DFT results

Compound & Space group & Theory & Remark & Result \\
\hline
VWO$_4$ & No. 113 & MACE-MPA-0 (machine-learned potential) & doubtful: it relaxed to a cell whose proportions differ from the given one's by over 8% & unit cell volume 138.3 Å³; number of formula units Z 2 \\
PbCuNb$_6$ & No. 200 & DFT (r2SCAN) & - & unit cell volume 143.2 Å³; number of formula units Z 1 \\
Fe$_3$Se$_2$ & No. 63 & DFT-PBEsol & - & unit cell volume (Z = 4) 265.3 Å³ \\
ZnY$_3$Mg$_2$ & No. 164 & DFT (r2SCAN) & - & unit cell volume 155.0 Å³; number of formula units Z 1 \\
MoTe2F & R-3m & DFT-PBEsol & - & unit cell volume (hexagonal axes, Z = 3) 265.2 Å³; volume per atom 22.10 Å³ \\
InZnLaMg & No. 216 & DFT-PBEsol & - & unit cell volume (16 atoms) 379.2 Å³ \\
In$_2$CuAgNi$_2$ & No. 156 & r²SCAN+rVV10 & - & unit cell volume (6 atoms) 89.09 Å³ \\
β-VAgO$_3$ & No. 8 & r²SCAN+rVV10 & - & unit cell volume 488.8 Å³; number of formula units Z 8; volume per atom 12.22 Å³ \\